First-principles data

With MPB, on r2SCAN with the gap of HSE06, we obtain for tetragonal Mg₅SeS₄ (space group I4/mmm, No. 139) (gap: own, wavelength: 2000, height: 400) a least pitch of two waveguides at 2000 nm of 2412 nm.

Calculations on orthorhombic TiNb (space group Cmmm, No. 65) with LDA yield a volume of 16.4 Å³/atom.

With HSE06, we obtain for the (10-10) surface of ScAg2InO4 (space group P-3m1) (8.4 Å film) a mean distance to the nearest neighbour of 2.068 Å, a distance between the film's outermost nuclei of 7.596 Å and a shortest distance between two atoms of 2.014 Å.

With r2SCAN, we obtain for Ni interstitial migration in Si₂N₂O (orthorhombic, q=+1, unpaired electrons: 1) (remark: this method missed its lab check) a migration barrier (along [0 0 1]) of 0.18 eV.

Calculations on the (411) surface of Zr3Ru (space group I-42m) with r2SCAN yield a surface energy of 1.79 J/m2.

Calculations on orthorhombic Au₂Pd₃Hf (space group Cmmm, No. 65) with r2SCAN yield an elastic constant (C11) of 235 GPa, an elastic constant (C12) of 138 GPa, an elastic constant (C13) of 149 GPa, an elastic constant (C22) of 239 GPa, an elastic constant (C23) of 142 GPa and an elastic constant (C33) of 243 GPa.

With r2SCAN, we obtain for rhombohedral InZn₃Y₄ (space group R3̄m, No. 166) a volume of 23.7 Å³/atom.

Calculations on KNaMnH9 (space group Pnma) with r2SCAN yield a nearest neighbours (Mn–H) of 1.51 Å, a nearest neighbours (Na–H) of 2.34 Å and a nearest neighbours (K–H) of 2.70 Å.

Calculations on orthorhombic Bi₄Pd₈S (space group Pmm2, No. 25) with r2SCAN yield a mean Bader basin volume (Pd) of 17.9 Å³, a mean Bader basin volume (Bi) of 21.7 Å³ and a mean Bader basin volume (S) of 16.8 Å³.

With r2SCAN, we obtain for orthorhombic RbGeB₃O₇ (space group Pna2₁, No. 33) an elastic constant (C11) of 66.2 GPa, an elastic constant (C12) of 19.7 GPa, an elastic constant (C13) of 17.6 GPa, an elastic constant (C22) of 38.8 GPa, an elastic constant (C23) of 14.5 GPa and an elastic constant (C33) of 125 GPa.

With r2SCAN, we obtain for rhombohedral Zr₂NiTe₂ (space group R3̄m, No. 166) (remark: the magnetic order is undecided) a magnetic moment of 0.14 μB/atom.

With r2SCAN+rVV10 with HSE06 band edges, we obtain for the Cmc2₁ Ca₃Ti₂O₇(110)/4H SiC(112̄0) heterojunction a valence offset (film less substrate) of -2.92 eV and a conduction offset (film less substrate) of -2.03 eV.